Computed values

crystal; symmetry; method; vibrational entropy (50 K) [J/(mol K)]; vibrational entropy (100 K) [J/(mol K)]; vibrational entropy (200 K) [J/(mol K)]; vibrational entropy (298 K) [J/(mol K)]; vibrational entropy (600 K) [J/(mol K)]; vibrational entropy (1000 K) [J/(mol K)]; measured
rutile-type iridium dioxide (IrO2); -; r2SCAN meta-GGA; 2.1; 9.6; 28.5; 46.2; 88.5; 123.9; standard entropy 51 J/(mol K) (tetragonal, 298 K)
BaNd2CuO5; P4/mbm, #127; r2SCAN meta-GGA; 18.0; 65.7; 157.5; 228.6; 371.7; 483.3; -
CsCN5; P21/c, #14; r2SCAN meta-GGA; 27.3; 61.6; 109.2; 143.5; 224.7; 299.6; -
K2IrCl5·H2O; Pnma, #62; r2SCAN meta-GGA; 52; 129; 249; 333; 496; 624; -